crystal	space group	case	functional	mean linear thermal expansion coefficient from 300 to 1600 K by molecular dynamics with a universal interatomic potential [×10⁻⁶ K⁻¹]
Hf5MgN6	#12	temperature: 1600	PET-MAD, by classical dynamics	8.8